Calculated properties

At the DFT (r2SCAN) level, Pd2La2Ge3 (Cmcm, No. 63) shows a mean Bader charge on lanthanum atoms of 1.48 e, a mean Bader charge on palladium atoms of -0.56 e and a mean Bader charge on germanium atoms of -0.61 e.
At the DFT (r2SCAN) level, Y4AsP2Se (P2/m) shows a shear modulus of 60.8 GPa, a Young's modulus (Y) of 148 GPa, a negative ratio of transverse to axial strain of 0.22, a density of 5.03 g cm⁻³, a bulk modulus of elasticity of 87.3 GPa and a universal anisotropy index (5G_V/GR + KV/KR − 6) of 0.49.
According to r²SCAN+rVV10, Ce2CaSe4 (I-42d, No. 122) has a net spin moment of 0.00 μB/atom.
At the HSE06 with spin–orbit coupling level, hole transport in VTl3S4 (I-43m, No. 217) shows a largest ratio of power factor to scattering time at room temperature of 34 ×10¹⁰ W/(m K² s), a largest ratio of power factor to scattering time at 600 K of 51 ×10¹⁰ W/(m K² s) and a largest ratio of power factor to scattering time at 900 K of 57 ×10¹⁰ W/(m K² s).
At the r²SCAN+rVV10 level, Ca2SrF (Fd-3m, No. 227) shows a ΔEf of -1.52 eV per atom.
According to DFT (r2SCAN), HfZrFeIr (F-43m) has a partial DOS of Hf 5d states at EF per eV and Hf atom of 0.33, a partial DOS of Zr 4d states at EF per eV and Zr atom of 0.40, a partial DOS of Fe 3d states at EF per eV and Fe atom of 0.29 and a partial DOS of Ir 5d states at EF per eV and Ir atom of 0.20.
At the hybrid DFT (HSE06) level, Ta2BaO6(001) (Pmma, No. 51) (terminated by half a plane of O, with O beneath, from the bulk band edges) shows an E_vac − E_CBM of 3.66 eV.
At the DFT (r2SCAN) level, GaRh3Mg2(100) (Cmmm, No. 65) shows a workfunction of 4.44 eV.
At the DFT (r2SCAN) level, BaSr2IrO5 (Immm) shows a band gap pressure coefficient of -3.9 meV/GPa, a calculated V(dE_g/dV) of 0.47 eV, a calculated direct-gap volume deformation potential aV of 0.44 eV, a d ln μ/d ln V of the magnetic moment μ of 1.38 and a bulk modulus of elasticity of 122 GPa.
According to DFT (r2SCAN), CuAu3Zn (C2/c) has an unscreened plasma energy of the conduction electrons of 8.24 eV, a minimum unscreened plasma energy over polarizations of 7.55 eV, a localised surface plasmon Q factor (−ε1/ε2) for 633 nm light of 3.8, an αs (opaque sample) of 19 %, a daylight transmission at 10 nm thickness of 51 % and a width of the energy range where the principal components of Re ε differ in sign of 0.00 eV.
According to r²SCAN+rVV10, Sr6Ge5N2 (Pmmn, No. 59) has a V/N of 25.0 Å³/atom.
According to r²SCAN+U, CrRb2F5 (Pnma, No. 62) has a Rb phonon band center of 86 cm^-1, a Cr phonon band center of 337 cm^-1 and a F phonon band center of 278 cm^-1.